Simulation summary

La₃Ni₃Cu (space group Cmcm) was studied in r2SCAN, where its optical reflectivity R at 450 nm equals 58 %, its optical reflectivity R at 550 nm equals 57 %, its optical reflectivity R at 633 nm equals 57 % and its optical reflectivity R at 650 nm equals 57 %.

ThCu4Au (space group F-43m) was studied in r2SCAN, where its optical reflectivity R at 450 nm equals 56 %, its optical reflectivity R at 550 nm equals 63 %, its optical reflectivity R at 633 nm equals 58 % and its optical reflectivity R at 650 nm equals 57 %.

Ba₂CaGa₂ (space group R-3m) was studied in r2SCAN, where its optical reflectivity R at 450 nm equals 51 %, its optical reflectivity R at 550 nm equals 51 %, its optical reflectivity R at 633 nm equals 44 % and its optical reflectivity R at 650 nm equals 45 %.

Pt3Ag (space group R-3m) was studied in r2SCAN, where its optical reflectivity R at 450 nm equals 63 %, its optical reflectivity R at 550 nm equals 68 %, its optical reflectivity R at 633 nm equals 72 % and its optical reflectivity R at 650 nm equals 72 %.

low-temperature covellite (CuS) was studied in r2SCAN, where its optical reflectivity R at 450 nm equals 29 %, its optical reflectivity R at 550 nm equals 20 %, its optical reflectivity R at 633 nm equals 12 % and its optical reflectivity R at 650 nm equals 11 %.

Within r2SCAN, Pd8Au2In (space group C2/m) is found to have an optical reflectivity R at 450 nm of 57 %, an optical reflectivity R at 550 nm of 62 %, an optical reflectivity R at 633 nm of 65 % and an optical reflectivity R at 650 nm of 66 %.

Cu15Ga (space group P4/mmm) was studied in r2SCAN, where its optical reflectivity R at 450 nm equals 57 %, its optical reflectivity R at 550 nm equals 68 %, its optical reflectivity R at 633 nm equals 77 % and its optical reflectivity R at 650 nm equals 79 %.

Within r2SCAN, CaHf₄Pd₅ (space group P4/mmm) is found to have an optical reflectivity R at 450 nm of 33 %, an optical reflectivity R at 550 nm of 49 %, an optical reflectivity R at 633 nm of 60 % and an optical reflectivity R at 650 nm of 62 %.

SrEuMnO₄ (space group I4mm) was studied in r²SCAN+U, where its optical reflectivity R at 450 nm equals 12 %, its optical reflectivity R at 550 nm equals 11 %, its optical reflectivity R at 633 nm equals 15 % and its optical reflectivity R at 650 nm equals 16 %.

Within r2SCAN, LaRhPtIn (space group P-6m2) is found to have an optical reflectivity R at 450 nm of 51 %, an optical reflectivity R at 550 nm of 52 %, an optical reflectivity R at 633 nm of 53 % and an optical reflectivity R at 650 nm of 52 %.

Mg8Pt2Au (space group Immm) was studied in r2SCAN, where its optical reflectivity R at 450 nm equals 62 %, its optical reflectivity R at 550 nm equals 56 %, its optical reflectivity R at 633 nm equals 72 % and its optical reflectivity R at 650 nm equals 74 %.

LaFeCoP₂ (space group I-4m2) was studied in r2SCAN, where its optical reflectivity R at 450 nm equals 45 %, its optical reflectivity R at 550 nm equals 51 %, its optical reflectivity R at 633 nm equals 50 % and its optical reflectivity R at 650 nm equals 51 %.

Within r2SCAN, Ba₃Pt₄Ge₄ (space group Immm) is found to have an optical reflectivity R at 450 nm of 34 %, an optical reflectivity R at 550 nm of 57 %, an optical reflectivity R at 633 nm of 55 % and an optical reflectivity R at 650 nm of 55 %.

Ho3Os4Si13 (space group Pm-3n) was studied in r2SCAN, where its optical reflectivity R at 450 nm equals 46 %, its optical reflectivity R at 550 nm equals 47 %, its optical reflectivity R at 633 nm equals 48 % and its optical reflectivity R at 650 nm equals 48 %.

Within r2SCAN, Ru₂ZrGa (space group Fm-3m) is found to have an optical reflectivity R at 450 nm of 39 %, an optical reflectivity R at 550 nm of 53 %, an optical reflectivity R at 633 nm of 49 % and an optical reflectivity R at 650 nm of 48 %.

Within r²SCAN+rVV10, Pd3RhSe8 (space group R-3m) is found to have an optical reflectivity R at 450 nm of 47 %, an optical reflectivity R at 550 nm of 51 %, an optical reflectivity R at 633 nm of 51 % and an optical reflectivity R at 650 nm of 50 %.